Simulation summary

compound; space group; functional; remark; result
PrRbSe₂; #166; r2SCAN+rVV10; -; "volume of the conventional unit cell (hexagonal axes) 392.8 Å³; number of formula units Z 3"
CsInBr2; R-3m; DFT (PBEsol); -; volume of the conventional unit cell (hexagonal axes, 12 atoms) 481.6 Å³
layered hexagonal NSc; -; DFT (PBEsol); -; "volume of the conventional unit cell 52.54 Å³; number of formula units Z 2; volume per atom 13.14 Å³"
Ge₃SSe₂; #139; optB88-vdW; -; "volume of the conventional unit cell 272.9 Å³; number of atoms in the cell 12; volume per atom 22.74 Å³"
SrCu3O4; Pm-3n; r2SCAN+U; -; "volume of the conventional unit cell 183.2 Å³; number of atoms in the cell 16; volume per atom 11.45 Å³"
cristobalite-type GeO₂; #92; DFT (r2SCAN); -; volume of the conventional unit cell (12 atoms) 176.6 Å³
Ag₂CuW; #123; SevenNet-l3i5 (machine-learned potential); -; "volume of the conventional unit cell 61.73 Å³; number of atoms in the cell 4"
BiLuO₈V₂; #119; PET-OMAD-S (machine-learned potential); -; "volume of the conventional unit cell 324.4 Å³; number of formula units Z 2"
AgNbS₃; #63; DFT (r2SCAN); -; volume of the conventional unit cell (20 atoms) 372.6 Å³
In₂O₃; #148; SevenNet-l3i5+D3(BJ) (machine-learned potential); -; "volume of the conventional unit cell (hexagonal axes) 412.9 Å³; number of formula units Z 6; volume per atom 13.76 Å³"
double perovskite Ba₂O₆WZn; -; r2SCAN+SOC; -; "volume of the conventional unit cell 536.4 Å³; number of formula units Z 4"
HfNb5B4; P4/m; hybrid DFT (HSE06); -; "volume of the conventional unit cell 128.2 Å³; number of atoms in the cell 10"
reidite (O₄SiZr); #88; DFT (r2SCAN); -; "volume of the conventional unit cell 236.6 Å³; number of atoms in the cell 24; volume per atom 9.860 Å³"
BaRhPt2Ga4; R-3m; DFT (r2SCAN); -; "volume of the conventional unit cell (hexagonal axes) 460.3 Å³; number of atoms in the cell 24"
Co₃CuW₂; #166; HSEsol; doubtful: the cells may be in different spin or electronic states, so their differences needn't come from the stated change; volume of the conventional unit cell (hexagonal axes, 18 atoms) 222.1 Å³
Ni2SiO4; Fd-3m; LAK; -; "volume of the conventional unit cell 533.7 Å³; number of atoms in the cell 56"
As₃Ga₆P₂Sb; #156; optB86b-vdW; -; "volume of the conventional unit cell 278.9 Å³; number of formula units Z 1"
MnRhIr2; I-4m2; DFT (r2SCAN); -; volume of the conventional unit cell (Z = 2) 111.0 Å³
Hg5Se2Te3; R3m; DFT (PBEsol); -; "volume of the conventional unit cell (hexagonal axes) 993.9 Å³; number of formula units Z 3; volume per atom 33.13 Å³"
As₂B₃GaSb₂; #156; PET-OMAD-S (machine-learned potential); -; "volume of the conventional unit cell (Z = 1) 142.9 Å³; volume per atom 17.86 Å³"
CuPt-ordered AlGaAs2; R3m; PET-OMAD-S (machine-learned potential); -; "volume of the conventional unit cell (hexagonal axes) 274.0 Å³; number of formula units Z 3; volume per atom 22.83 Å³"
Au₃Zr; #194; AM05; -; volume of the conventional unit cell (Z = 2) 144.5 Å³
MnTe₃Y; #62; r2SCAN+rVV10; -; volume of the conventional unit cell (Z = 4) 531.8 Å³
HfMgN₂; #166; DFT (PBEsol); -; "volume of the conventional unit cell (hexagonal axes) 133.8 Å³; number of atoms in the cell 12"
SiSrZn; #194; PET-OMat-S (machine-learned potential); -; volume of the conventional unit cell (6 atoms) 145.6 Å³
KLi₄Nb₂S₈Tl; #6; PET-MAD-S 1.6 (machine-learned potential); -; volume of the conventional unit cell (16 atoms) 438.4 Å³
Ni5AlAs; P4/mmm; DFT (PBEsol); -; "volume of the conventional unit cell (Z = 1) 82.33 Å³; volume per atom 11.76 Å³"
BaCuSn; #129; DFT (r2SCAN); -; "volume of the conventional unit cell 173.4 Å³; number of formula units Z 2; volume per atom 28.90 Å³"
C₃Si₂Sn; #8; PET-OMat-S (machine-learned potential); -; "volume of the conventional unit cell 296.7 Å³; number of formula units Z 4"
CuHfPd₂; #59; DFT (PBEsol); -; "volume of the conventional unit cell 120.1 Å³; number of atoms in the cell 8"
OsReTiV; #216; DFT (r2SCAN); -; volume of the conventional unit cell (16 atoms) 226.7 Å³
Cd₂Sb₂Sr; #12; DFT (r2SCAN); -; "volume of the conventional unit cell 308.0 Å³; number of formula units Z 2"